LiSi2N3 [Cc, monoclinic] by DFT (r2SCAN) -> cell volume (24 atoms) 228.0 Å³
SiGe5N8 [Pm, monoclinic] by DFT (PBE) -> cell volume 172.9 Å³, number of formula units Z 1, volume per atom 12.35 Å³